Computed values

Compound; Space group; Method; Energy separation to the next valence band of the same spin [eV]
Li3Cd2RuO6; C2/m; r2SCAN meta-GGA; 0.14